CaInSb (I4/mmm) by r2SCAN+rVV10 => absolute value of the nuclear quadrupole coupling constant of indium 89.2 MHz, In NQR frequency ν_NQR (highest line) 14.6 MHz, main component Vzz of the EFG tensor at Sb 17.6 ×10²¹ V/m², (Vxx − Vyy)/Vzz at the Sb site 0.00, absolute value of the nuclear quadrupole coupling constant of antimony 231 MHz, Sb NQR frequency ν_NQR (highest line) 69.3 MHz
LaAgAuAl2 (I-4m2) by r²SCAN => smallest aluminum–aluminum separation d_min 2.60 Å, nearest-neighbour bond length d(Ag–Al) 2.61 Å, nearest-neighbour bond length d(Au–Al) 2.61 Å, nearest-neighbour bond length d(La–Ag) 3.45 Å
Sc2CCl2 (R-3m) by r2SCAN+D3(BJ) => volume 17.9 Å^3/atom
AgInGeTe4 (I-4), Cr-for-In substitution (CrIn) by r2SCAN+rVV10 with HSE06 band edges => photoluminescence linewidth at 300 K for recombination of a valence-band hole with the defect in charge state -1 0.18 eV